Computed values

r2SCAN gives Ba$_{2}$Zn$_{3}$Ga$_{4}$Ge (P-4m2) a magnitude of the Ge quadrupole coupling constant of 39.5 MHz and a position of the highest-frequency peak in the germanium NQR spectrum of 6.58 MHz.
r2SCAN predicts that NiCoPd$_{2}$Te$_{6}$ (R3) has a magnitude of the Co quadrupole coupling constant of 4.19 MHz and a position of the highest-frequency peak in the cobalt NQR spectrum of 0.897 MHz.